Calculated properties

Q: What does r2SCAN+U give for LiNiIrO4 (lithium nickel iridium oxide) in Imma?
A: The effective density of states in the valence band at room temperature is 4.3e+19 cm^-3, the separation of the two highest valence bands in the VBM spin channel is 0.00 eV and the energy spacing ΔE between the α- and β-spin valence-band tops is 0.07 eV.

Task: estimate the r²SCAN result for KUBS4 in P21/m.
Answer: effective density of states in the valence band at room temperature 6e+20 cm^-3, separation of the two highest valence bands in the VBM spin channel 0.00 eV and energy spacing ΔE between the α- and β-spin valence-band tops 0.51 eV

Task: estimate the r²SCAN result for NaEuTi2O6 in Pmn21.
Answer: effective density of states in the valence band at room temperature 2.8e+20 cm^-3, separation of the two highest valence bands in the VBM spin channel 0.00 eV and energy spacing ΔE between the α- and β-spin valence-band tops 0.22 eV

Q: What does r²SCAN give for Eu2W3O12 (europium tungsten oxide) in C2/c?
A: The effective density of states in the valence band at room temperature is 6.4e+20 cm^-3, the separation of the two highest valence bands in the VBM spin channel is 0.00 eV and the energy spacing ΔE between the α- and β-spin valence-band tops is 0.17 eV.

Q: What does r2SCAN+U give for LaYCr2O8 (lanthanum yttrium chromium oxide) in I-4m2?
A: The effective density of states in the valence band at room temperature is 9.5e+20 cm^-3, the separation of the two highest valence bands in the VBM spin channel is 0.03 eV and the energy spacing ΔE between the α- and β-spin valence-band tops is 2.18 eV.

Q: What does r2SCAN+U give for Sr2CrMoO6 in P21/c?
A: The effective density of states in the valence band at room temperature is 3.4e+20 cm^-3, the separation of the two highest valence bands in the VBM spin channel is 0.00 eV and the energy spacing ΔE between the α- and β-spin valence-band tops is 0.57 eV.

Task: estimate the r²SCAN result for SrAgCdF6 (strontium silver cadmium fluoride) in C2.
Answer: effective density of states in the valence band at room temperature 1.1e+21 cm^-3, separation of the two highest valence bands in the VBM spin channel 0.93 eV and energy spacing ΔE between the α- and β-spin valence-band tops 0.24 eV

Q: What does r2SCAN+U+rVV10 give for K2Co(C2O4)2·6H2O in P21/c?
A: The effective density of states in the valence band at room temperature is 9.5e+20 cm^-3, the separation of the two highest valence bands in the VBM spin channel is 0.00 eV and the energy spacing ΔE between the α- and β-spin valence-band tops is 0.10 eV.

Task: estimate the r2SCAN+rVV10 result for C14H22CoN4O10 in P-1.
Answer: effective density of states in the valence band at room temperature 6.9e+20 cm^-3, separation of the two highest valence bands in the VBM spin channel 0.22 eV and energy spacing ΔE between the α- and β-spin valence-band tops 0.36 eV

Q: What does r2SCAN+U+rVV10 give for Cs2CrBr2Cl2 in Cmce?
A: The effective density of states in the valence band at room temperature is 3.5e+20 cm^-3, the separation of the two highest valence bands in the VBM spin channel is 0.05 eV and the energy spacing ΔE between the α- and β-spin valence-band tops is 1.83 eV.

Task: estimate the r2SCAN+rVV10 result for C14H20CoN18S2 in P-1.
Answer: effective density of states in the valence band at room temperature 8e+20 cm^-3, separation of the two highest valence bands in the VBM spin channel 0.15 eV and energy spacing ΔE between the α- and β-spin valence-band tops 0.45 eV

Task: estimate the r2SCAN+rVV10 result for K3NpTi2Te6 in C2/m.
Answer: effective density of states in the valence band at room temperature 9e+19 cm^-3, separation of the two highest valence bands in the VBM spin channel 0.03 eV and energy spacing ΔE between the α- and β-spin valence-band tops 0.58 eV

Q: What does r²SCAN give for K2UPuO6 (potassium uranium plutonium oxide) in Fm-3m?
A: The effective density of states in the valence band at room temperature is 3.5e+20 cm^-3, the separation of the two highest valence bands in the VBM spin channel is 0.10 eV and the energy spacing ΔE between the α- and β-spin valence-band tops is 1.37 eV.